Simulation summary

With r2SCAN, we obtain for GaRhO3 (R3c) (temperature: 300) a lattice thermal conductivity in its best direction at 300 K by the Boltzmann equation in r2SCAN of 25.12 W/(m K), a mean lattice thermal conductivity with one isotope of each element at 300 K by the Boltzmann equation in r2SCAN of 24.05 W/(m K), a share of the heat-carrying phonons' scattering that is by four-phonon collisions at 300 K by the Boltzmann equation in r2SCAN of 4 % and a free path beyond which half of the heat is carried at 300 K by the Boltzmann equation in r2SCAN of 106.3 nm.

Calculations on Ca3Co(CN)3 (P63/m) (temperature: 300) with r2SCAN yield a lattice thermal conductivity in its best direction at 300 K by the Boltzmann equation in r2SCAN of 2.85 W/(m K), a lattice thermal conductivity in its worst direction at 300 K by the Boltzmann equation in r2SCAN of 1.49 W/(m K), a ratio of the best direction's lattice thermal conductivity to the worst's at 300 K by the Boltzmann equation in r2SCAN of 1.92, a mean lattice thermal conductivity with one isotope of each element at 300 K by the Boltzmann equation in r2SCAN of 1.96 W/(m K), a share of the lattice thermal conductivity that is tunnelling between modes in r2SCAN at 300 K of 20 % and a share of the heat-carrying phonons' scattering that is by four-phonon collisions at 300 K by the Boltzmann equation in r2SCAN of 33 %.

Calculations on BaY$_2$MgO$_5$ (Immm, orthorhombic) with r2SCAN yield a lattice thermal conductivity in its best direction at 300 K by the Boltzmann equation in r2SCAN of 4.70 W/(m K), a free path beyond which half of the heat is carried at 300 K by the Boltzmann equation in r2SCAN of 5.9 nm, a mean lattice thermal conductivity with one isotope of each element at 300 K by the Boltzmann equation in r2SCAN of 3.91 W/(m K) and a share of the heat-carrying phonons' scattering that is by four-phonon collisions at 300 K by the Boltzmann equation in r2SCAN of 11 %.

Calculations on ilmenite-type magnesium metatitanate (temperature: 300) with r2SCAN yield a lattice thermal conductivity in its best direction at 300 K by the Boltzmann equation in r2SCAN of 12.34 W/(m K), a mean lattice thermal conductivity with one isotope of each element at 300 K by the Boltzmann equation in r2SCAN of 12.20 W/(m K), a share of the heat-carrying phonons' scattering that is by four-phonon collisions at 300 K by the Boltzmann equation in r2SCAN of 4 % and a free path beyond which half of the heat is carried at 300 K by the Boltzmann equation in r2SCAN of 46.5 nm.

With r2SCAN, we obtain for LiCaCl$_3$ (C2/m, monoclinic) (temperature: 300) a lattice thermal conductivity in its best direction at 300 K by the Boltzmann equation in r2SCAN of 2.67 W/(m K), a lattice thermal conductivity in its worst direction at 300 K by the Boltzmann equation in r2SCAN of 1.17 W/(m K), a ratio of the best direction's lattice thermal conductivity to the worst's at 300 K by the Boltzmann equation in r2SCAN of 2.28, a mean lattice thermal conductivity with one isotope of each element at 300 K by the Boltzmann equation in r2SCAN of 1.78 W/(m K), a mean width of the phonons, as a share of their frequency, at 300 K by the Boltzmann equation in r2SCAN of 3.7 % and a share of the lattice thermal conductivity that is tunnelling between modes at 300 K by the Boltzmann equation in r2SCAN of 11 %.

Calculations on LiCu$_2$VS$_4$ (P$\bar{4}$2m, tetragonal) (temperature: 300) with r2SCAN yield a lattice thermal conductivity in its best direction at 300 K by the Boltzmann equation in r2SCAN of 7.67 W/(m K), a mean lattice thermal conductivity with one isotope of each element at 300 K by the Boltzmann equation in r2SCAN of 5.85 W/(m K), a share of the heat-carrying phonons' scattering that is by four-phonon collisions at 300 K by the Boltzmann equation in r2SCAN of 13 % and a free path beyond which half of the heat is carried at 300 K by the Boltzmann equation in r2SCAN of 47.3 nm.

With r2SCAN, we obtain for SrPtRh$_2$O$_6$ (Cmcm, orthorhombic) (temperature: 300) a lattice thermal conductivity in its best direction at 300 K by the Boltzmann equation in r2SCAN of 31.14 W/(m K), a lattice thermal conductivity in r2SCAN at 300 K in the worst direction of 4.22 W/(m K), a ratio of the lattice thermal conductivity in r2SCAN at 300 K in the best direction to that in the worst of 7.4, a mean lattice thermal conductivity with one isotope of each element at 300 K by the Boltzmann equation in r2SCAN of 21.09 W/(m K), a mean width of the phonons, as a share of their frequency, in r2SCAN at 300 K of 0.6 % and a share of the lattice thermal conductivity that is tunnelling between modes at 300 K by the Boltzmann equation in r2SCAN of 1 %.

Calculations on BiAuO3 (Pnma) (temperature: 300) with r2SCAN yield a lattice thermal conductivity in its best direction at 300 K by the Boltzmann equation in r2SCAN of 6.72 W/(m K), a lattice thermal conductivity in r2SCAN at 300 K in the worst direction of 2.86 W/(m K), a ratio of the lattice thermal conductivity in r2SCAN at 300 K in the best direction to that in the worst of 2.4, a mean lattice thermal conductivity with one isotope of each element at 300 K by the Boltzmann equation in r2SCAN of 4.70 W/(m K), a mean width of the phonons, as a share of their frequency, in r2SCAN at 300 K of 1.9 % and a share of the lattice thermal conductivity that is tunnelling between modes at 300 K by the Boltzmann equation in r2SCAN of 5 %.

Calculations on beta-tantalum oxynitride (temperature: 300) with r2SCAN yield a lattice thermal conductivity in its best direction at 300 K by the Boltzmann equation in r2SCAN of 24.85 W/(m K), a mean lattice thermal conductivity with one isotope of each element at 300 K by the Boltzmann equation in r2SCAN of 24.13 W/(m K), a share of the heat-carrying phonons' scattering that is by four-phonon collisions at 300 K by the Boltzmann equation in r2SCAN of 3 % and a free path beyond which half of the heat is carried at 300 K by the Boltzmann equation in r2SCAN of 69.8 nm.

Calculations on CdBeF4 (I41/a) (temperature: 300) with r2SCAN yield a lattice thermal conductivity in its best direction at 300 K by the Boltzmann equation in r2SCAN of 4.03 W/(m K), a mean lattice thermal conductivity with one isotope of each element at 300 K by the Boltzmann equation in r2SCAN of 3.59 W/(m K), a mean width of the phonons, as a share of their frequency, in r2SCAN at 300 K of 2.8 %, a share of the heat-carrying phonons' scattering that is by four-phonon collisions at 300 K by the Boltzmann equation in r2SCAN of 8 % and a free path beyond which half of the heat is carried at 300 K by the Boltzmann equation in r2SCAN of 15.4 nm.

With r2SCAN, we obtain for CuZn$_2$AlS$_4$ (Pmn2$_1$, orthorhombic) (temperature: 300) a lattice thermal conductivity in its best direction at 300 K by the Boltzmann equation in r2SCAN of 11.14 W/(m K), a lattice thermal conductivity in its worst direction at 300 K by the Boltzmann equation in r2SCAN of 10.46 W/(m K), a ratio of the best direction's lattice thermal conductivity to the worst's at 300 K by the Boltzmann equation in r2SCAN of 1.06, a mean lattice thermal conductivity with one isotope of each element at 300 K by the Boltzmann equation in r2SCAN of 10.84 W/(m K), a mean width of the phonons, as a share of their frequency, at 300 K by the Boltzmann equation in r2SCAN of 2.3 % and a share of the lattice thermal conductivity that is tunnelling between modes at 300 K by the Boltzmann equation in r2SCAN of 1 %.

Calculations on La$_2$ThO$_4$Se (P4/mmm, tetragonal) (temperature: 300) with r2SCAN yield a lattice thermal conductivity in its best direction at 300 K by the Boltzmann equation in r2SCAN of 8.88 W/(m K), a lattice thermal conductivity in its worst direction at 300 K by the Boltzmann equation in r2SCAN of 3.06 W/(m K), a ratio of the best direction's lattice thermal conductivity to the worst's at 300 K by the Boltzmann equation in r2SCAN of 2.90, a mean lattice thermal conductivity with one isotope of each element at 300 K by the Boltzmann equation in r2SCAN of 7.01 W/(m K), a mean width of the phonons, as a share of their frequency, at 300 K by the Boltzmann equation in r2SCAN of 1.9 % and a free path beyond which half of the heat is carried at 300 K by the Boltzmann equation in r2SCAN of 15.3 nm.

Calculations on Hg3Se2Br2 (I213) (temperature: 300) with r2SCAN+rVV10 yield a lattice thermal conductivity in its best direction at 300 K by the Boltzmann equation in r2SCAN of 0.47 W/(m K), a lattice thermal conductivity in its worst direction at 300 K by the Boltzmann equation in r2SCAN of 0.47 W/(m K), a ratio of the best direction's lattice thermal conductivity to the worst's at 300 K by the Boltzmann equation in r2SCAN of 1.00, a mean lattice thermal conductivity with one isotope of each element at 300 K by the Boltzmann equation in r2SCAN of 0.47 W/(m K), a mean width of the phonons, as a share of their frequency, in r2SCAN with dispersion forces at 300 K of 5.7 % and a share of the lattice thermal conductivity that is tunnelling between modes in r2SCAN with dispersion forces at 300 K of 22 %.

With r2SCAN, we obtain for orthorhombic Ca$_3$AsN a lattice thermal conductivity in its best direction at 300 K by the Boltzmann equation in r2SCAN of 2.46 W/(m K), a free path beyond which half of the heat is carried at 300 K by the Boltzmann equation in r2SCAN of 2.7 nm, a mean lattice thermal conductivity with one isotope of each element at 300 K by the Boltzmann equation in r2SCAN of 2.39 W/(m K) and a share of the heat-carrying phonons' scattering that is by four-phonon collisions at 300 K by the Boltzmann equation in r2SCAN of 14 %.

With r2SCAN, we obtain for SrLaAlO$_4$ (LSAO) (I4mm, tetragonal) (temperature: 300) a lattice thermal conductivity in its best direction at 300 K by the Boltzmann equation in r2SCAN of 10.03 W/(m K), a mean lattice thermal conductivity with one isotope of each element at 300 K by the Boltzmann equation in r2SCAN of 9.20 W/(m K), a share of the heat-carrying phonons' scattering that is by four-phonon collisions at 300 K by the Boltzmann equation in r2SCAN of 6 % and a free path beyond which half of the heat is carried at 300 K by the Boltzmann equation in r2SCAN of 51.5 nm.

Calculations on K$_2$ZnO$_2$ (I4/mmm, tetragonal) (temperature: 300) with r2SCAN yield a lattice thermal conductivity in its best direction at 300 K by the Boltzmann equation in r2SCAN of 4.55 W/(m K), a lattice thermal conductivity in its worst direction at 300 K by the Boltzmann equation in r2SCAN of 3.08 W/(m K), a ratio of the best direction's lattice thermal conductivity to the worst's at 300 K by the Boltzmann equation in r2SCAN of 1.48, a mean lattice thermal conductivity with one isotope of each element at 300 K by the Boltzmann equation in r2SCAN of 3.62 W/(m K), a mean width of the phonons, as a share of their frequency, at 300 K by the Boltzmann equation in r2SCAN of 4.1 % and a free path beyond which half of the heat is carried at 300 K by the Boltzmann equation in r2SCAN of 12.4 nm.

Calculations on LiMgVO4 (Cmcm) with r2SCAN yield a lattice thermal conductivity in its best direction at 300 K by the Boltzmann equation in r2SCAN of 8.90 W/(m K), a free path beyond which half of the heat is carried at 300 K by the Boltzmann equation in r2SCAN of 22.6 nm, a mean lattice thermal conductivity with one isotope of each element at 300 K by the Boltzmann equation in r2SCAN of 8.30 W/(m K) and a share of the heat-carrying phonons' scattering that is by four-phonon collisions at 300 K by the Boltzmann equation in r2SCAN of 8 %.

With r2SCAN+rVV10, we obtain for CsZn3PI4 (P3m1) (temperature: 300) a lattice thermal conductivity in its best direction at 300 K by the Boltzmann equation in r2SCAN of 0.25 W/(m K), a mean lattice thermal conductivity with one isotope of each element at 300 K by the Boltzmann equation in r2SCAN of 0.25 W/(m K), a share of the heat-carrying phonons' scattering that is by four-phonon collisions at 300 K by the Boltzmann equation in r2SCAN of 24 % and a free path beyond which half of the heat is carried at 300 K by the Boltzmann equation in r2SCAN of 2.1 nm.

Calculations on ordered Hf$_{0.5}$Ti$_{0.5}$Cl$_2$ (Pmmn, orthorhombic) (temperature: 300) with r2SCAN+rVV10 yield a lattice thermal conductivity in its best direction at 300 K by the Boltzmann equation in r2SCAN of 29.52 W/(m K), a mean lattice thermal conductivity with one isotope of each element at 300 K by the Boltzmann equation in r2SCAN of 17.63 W/(m K), a share of the heat-carrying phonons' scattering that is by four-phonon collisions at 300 K by the Boltzmann equation in r2SCAN of 3 % and a free path beyond which half of the heat is carried at 300 K by the Boltzmann equation in r2SCAN of 81.4 nm.

With r2SCAN+rVV10, we obtain for SrIBr (Pnma) (temperature: 300) a lattice thermal conductivity in its best direction at 300 K by the Boltzmann equation in r2SCAN of 0.95 W/(m K), a lattice thermal conductivity in its worst direction at 300 K by the Boltzmann equation in r2SCAN of 0.93 W/(m K), a ratio of the best direction's lattice thermal conductivity to the worst's at 300 K by the Boltzmann equation in r2SCAN of 1.02, a mean lattice thermal conductivity with one isotope of each element at 300 K by the Boltzmann equation in r2SCAN of 0.94 W/(m K), a mean width of the phonons, as a share of their frequency, in r2SCAN with dispersion forces at 300 K of 3.6 % and a share of the lattice thermal conductivity that is tunnelling between modes in r2SCAN with dispersion forces at 300 K of 18 %.

With r2SCAN, we obtain for zircon thorium germanate (temperature: 300) a lattice thermal conductivity in its best direction at 300 K by the Boltzmann equation in r2SCAN of 12.19 W/(m K), a lattice thermal conductivity in its worst direction at 300 K by the Boltzmann equation in r2SCAN of 10.66 W/(m K), a ratio of the best direction's lattice thermal conductivity to the worst's at 300 K by the Boltzmann equation in r2SCAN of 1.14, a mean lattice thermal conductivity with one isotope of each element at 300 K by the Boltzmann equation in r2SCAN of 11.21 W/(m K), a mean width of the phonons, as a share of their frequency, at 300 K by the Boltzmann equation in r2SCAN of 1.3 % and a share of the lattice thermal conductivity that is tunnelling between modes at 300 K by the Boltzmann equation in r2SCAN of 3 %.

With r2SCAN, we obtain for half-Heusler LiCdSb (temperature: 300) a lattice thermal conductivity in its best direction at 300 K by the Boltzmann equation in r2SCAN of 4.04 W/(m K), a mean lattice thermal conductivity with one isotope of each element at 300 K by the Boltzmann equation in r2SCAN of 4.09 W/(m K), a share of the heat-carrying phonons' scattering that is by four-phonon collisions at 300 K by the Boltzmann equation in r2SCAN of 17 % and a free path beyond which half of the heat is carried at 300 K by the Boltzmann equation in r2SCAN of 65.6 nm.

Calculations on Li2BaSnSe4 (I-42m) (temperature: 300) with r2SCAN yield a lattice thermal conductivity in its best direction at 300 K by the Boltzmann equation in r2SCAN of 2.10 W/(m K), a mean lattice thermal conductivity with one isotope of each element at 300 K by the Boltzmann equation in r2SCAN of 1.98 W/(m K), a share of the heat-carrying phonons' scattering that is by four-phonon collisions at 300 K by the Boltzmann equation in r2SCAN of 8 % and a free path beyond which half of the heat is carried at 300 K by the Boltzmann equation in r2SCAN of 18.2 nm.

Calculations on Cs2SnAs2 (Ibam) (temperature: 300) with r2SCAN yield a lattice thermal conductivity in its best direction at 300 K by the Boltzmann equation in r2SCAN of 1.28 W/(m K), a mean lattice thermal conductivity with one isotope of each element at 300 K by the Boltzmann equation in r2SCAN of 0.69 W/(m K), a share of the heat-carrying phonons' scattering that is by four-phonon collisions at 300 K by the Boltzmann equation in r2SCAN of 14 % and a free path beyond which half of the heat is carried at 300 K by the Boltzmann equation in r2SCAN of 6.7 nm.

Calculations on BeAs (P2$_1$/m, monoclinic) (temperature: 300) with r2SCAN yield a lattice thermal conductivity in its best direction at 300 K by the Boltzmann equation in r2SCAN of 40.76 W/(m K), a lattice thermal conductivity in r2SCAN at 300 K in the worst direction of 9.26 W/(m K), a ratio of the lattice thermal conductivity in r2SCAN at 300 K in the best direction to that in the worst of 4.4, a mean lattice thermal conductivity with one isotope of each element at 300 K by the Boltzmann equation in r2SCAN of 21.67 W/(m K), a mean width of the phonons, as a share of their frequency, in r2SCAN at 300 K of 1.1 % and a share of the lattice thermal conductivity that is tunnelling between modes at 300 K by the Boltzmann equation in r2SCAN of 1 %.

With r2SCAN, we obtain for BiNbO$_4$ (bismuth niobate) (P$\bar{1}$, triclinic) (temperature: 300) a lattice thermal conductivity in its best direction at 300 K by the Boltzmann equation in r2SCAN of 1.97 W/(m K), a mean lattice thermal conductivity with one isotope of each element at 300 K by the Boltzmann equation in r2SCAN of 1.82 W/(m K), a share of the heat-carrying phonons' scattering that is by four-phonon collisions at 300 K by the Boltzmann equation in r2SCAN of 11 % and a free path beyond which half of the heat is carried at 300 K by the Boltzmann equation in r2SCAN of 11.3 nm.

With r2SCAN, we obtain for NbSbO$_4$ (Pna2$_1$, orthorhombic) (temperature: 300) a lattice thermal conductivity in its best direction at 300 K by the Boltzmann equation in r2SCAN of 2.44 W/(m K), a mean lattice thermal conductivity with one isotope of each element at 300 K by the Boltzmann equation in r2SCAN of 1.94 W/(m K), a share of the heat-carrying phonons' scattering that is by four-phonon collisions at 300 K by the Boltzmann equation in r2SCAN of 18 % and a free path beyond which half of the heat is carried at 300 K by the Boltzmann equation in r2SCAN of 5.7 nm.

With r2SCAN, we obtain for BaGa2O4 (Ama2) (temperature: 300) a lattice thermal conductivity in its best direction at 300 K by the Boltzmann equation in r2SCAN of 1.35 W/(m K), a lattice thermal conductivity in its worst direction at 300 K by the Boltzmann equation in r2SCAN of 1.02 W/(m K), a ratio of the best direction's lattice thermal conductivity to the worst's at 300 K by the Boltzmann equation in r2SCAN of 1.33, a mean lattice thermal conductivity with one isotope of each element at 300 K by the Boltzmann equation in r2SCAN of 1.21 W/(m K), a mean width of the phonons, as a share of their frequency, in r2SCAN at 300 K of 6.4 % and a share of the lattice thermal conductivity that is tunnelling between modes in r2SCAN at 300 K of 36 %.

Calculations on calcite lutetium borate (R$\bar{3}$c, rhombohedral) (temperature: 300) with r2SCAN yield a lattice thermal conductivity in its best direction at 300 K by the Boltzmann equation in r2SCAN of 9.42 W/(m K), a mean lattice thermal conductivity with one isotope of each element at 300 K by the Boltzmann equation in r2SCAN of 8.97 W/(m K), a share of the heat-carrying phonons' scattering that is by four-phonon collisions at 300 K by the Boltzmann equation in r2SCAN of 5 % and a free path beyond which half of the heat is carried at 300 K by the Boltzmann equation in r2SCAN of 51.3 nm.

With r2SCAN, we obtain for Sm$_2$O$_2$(SO$_4$) (C2/c, monoclinic) (temperature: 300) a lattice thermal conductivity in its best direction at 300 K by the Boltzmann equation in r2SCAN of 5.45 W/(m K), a mean lattice thermal conductivity with one isotope of each element at 300 K by the Boltzmann equation in r2SCAN of 4.34 W/(m K), a share of the heat-carrying phonons' scattering that is by four-phonon collisions at 300 K by the Boltzmann equation in r2SCAN of 9 % and a free path beyond which half of the heat is carried at 300 K by the Boltzmann equation in r2SCAN of 12.1 nm.

Calculations on Ba$_3$TeO$_6$ (barium orthotellurate) (C2/c, monoclinic) (temperature: 300) with r2SCAN yield a lattice thermal conductivity in its best direction at 300 K by the Boltzmann equation in r2SCAN of 0.66 W/(m K), a mean lattice thermal conductivity with one isotope of each element at 300 K by the Boltzmann equation in r2SCAN of 0.60 W/(m K), a share of the heat-carrying phonons' scattering that is by four-phonon collisions at 300 K by the Boltzmann equation in r2SCAN of 26 % and a free path beyond which half of the heat is carried at 300 K by the Boltzmann equation in r2SCAN of 0.7 nm.

With r2SCAN, we obtain for SrCa$_2$Bi$_2$ (P$\bar{3}$m1, trigonal) (temperature: 300) a lattice thermal conductivity in its best direction at 300 K by the Boltzmann equation in r2SCAN of 2.36 W/(m K), a lattice thermal conductivity in its worst direction at 300 K by the Boltzmann equation in r2SCAN of 2.24 W/(m K), a ratio of the best direction's lattice thermal conductivity to the worst's at 300 K by the Boltzmann equation in r2SCAN of 1.05, a mean lattice thermal conductivity with one isotope of each element at 300 K by the Boltzmann equation in r2SCAN of 2.29 W/(m K), a mean width of the phonons, as a share of their frequency, at 300 K by the Boltzmann equation in r2SCAN of 1.8 % and a free path beyond which half of the heat is carried at 300 K by the Boltzmann equation in r2SCAN of 38.7 nm.